Computed values

We ran PBE+D3 on a sheet of Bi4O4Cl3Br [Amm2, no. 38] (N = 2 layers) and found that its surface electron affinity is 4.79 eV.